DFT results

* ordered In0.25Al0.75BO3 (No. 155), T/K = 600: DFT-r2SCAN lattice thermal conductivity (κ_l) along [100] 5.3 W/mK, κ_lat (b axis) 5.3 W/mK, c-axis lattice thermal conductivity 5.5 W/mK
* Pt5PdV4 (No. 123): DFT-r2SCAN V 3d partial density of states at the Fermi level per eV per V atom 1.05, Pd 4d partial density of states at the Fermi level per eV per Pd atom 0.53, Pt 5d partial density of states at the Fermi level per eV per Pt atom 0.28
* cesium hexafluorocobaltate(IV) (No. 225): r2SCAN+U mean Bader charge on cesium atoms 0.94 e, mean Bader charge on cobalt atoms 1.99 e, mean Bader charge on fluorine atoms -0.65 e
* RuZr2Si2 (No. 71), +1% uniaxial strain parallel to [001]: TM average volume per atom 17 A^3/atom